At the DFT (r2SCAN) level, Bi₂Ca₂BaO₇ (space group I4/mmm) shows a R at λ = 450 nm of 13 %, a R at λ = 550 nm of 10 %, a R at λ = 633 nm of 7 % and a R at λ = 650 nm of 6 %.
According to DFT (r2SCAN), Pt₄Co (space group I4/m) has a R at λ = 450 nm of 66 %, a R at λ = 550 nm of 68 %, a R at λ = 633 nm of 69 % and a R at λ = 650 nm of 69 %.